Calculated properties

Compound & Symmetry & System & Theory & Remark & Result \\
\hline
AgZn2GaS4 & #121 & - & r2SCAN & - & electron Frohlich coupling 0.468; electron polaron binding 19 meV; electron polaron mass 0.21 m_e; hole Frohlich coupling 1.12; hole polaron binding 45 meV; mean longitudinal polar phonon 40 meV \\
Tb2ZrSe5 & #62 & - & r2SCAN & - & volume 23.5 Å³ per atom \\
C24H18N4 & #2 & - & r2SCAN+rVV10 shifted to the HSE06 gap & - & onset of direct absorption at 1 per μm 3.50 eV; computed onset above band gap 0.31 eV; onset of direct absorption at 10 per μm 3.72 eV; direct absorption at 589 nm 0.00 per μm; efficiency of an ideal solar cell 0.5 μm thick by direct absorption 1.2 % \\
Au2ZnSb & #166 & - & r2SCAN & - & energy of formation -0.03 eV per atom \\
SrCuScSe2S & Cmcm & at 300 K & r2SCAN & - & cubic forces at classical thermal displacements percent of harmonic 20; four phonon percent of heat carrying phonons scattering 10; tunnelling percent of conductivity 6 \\
PtZnIn & F-43m & (110) surface, 10.9 Å film & r2SCAN & - & mean distance to the nearest neighbour 2.617 Å; distance between the film's outermost nuclei 9.025 Å; shortest distance between two atoms 2.565 Å \\
Nb2PS10 & #18 & O_S center, 4c site (0.19, 0.72, 0.07) & r2SCAN+rVV10 with HSE06 band edges & - & zero phonon line (electron capture at charge -1) 1.18 eV; relaxation energy (electron capture at charge -1) 0.83 eV; mean phonon energy (electron capture at charge -1) 41 meV; classical barrier to nonradiative capture (electron capture at charge -1) 0.04 eV \\
La4Ir2Ge & #122 & - & r2SCAN & - & quadrupole coupling size (Ge) 19.5 MHz; highest NQR line (Ge) 3.24 MHz \\
Sc2Te3 & #148 & (10-10) facet, d_slab = 8.1 Å & PBEsol & - & surface energy 0.59 J/m² \\
Gd2Si2O7 & #14 & B_i center & r2SCAN & - & volume that one added B atom takes up 20.6 Å³; change of the cell's net moment with one B atom added 0.24 μB \\
Y2Cu2Zn & #71 & at the lattice parameters of Y2Pt2Zn & OFR2 & - & density of states within about 0.2 eV of the Fermi level 0.795 states/eV per atom \\
La3NbO7 & #20 & - & r2SCAN & has imaginary modes & electronic permittivity 4.59; refractive index 2.14; birefringence 0.019; reflectance below the gap 0.132; electronic polarisability 21.9 Å³ per formula unit; highest polar longitudinal frequency 785 cm-1 \\